DFT results

Formula	Symmetry	Functional	Magnetic moment per formula unit [μB]
TlGaSe2	Cc	r2SCAN+rVV10	0.00
Zr2CoCu	P4/mmm	r2SCAN meta-GGA	0.38
Ce3Pd3Bi4	I-43d	vdW-DF2	0.87
V3WCr	C2/m	r2SCAN meta-GGA	0.00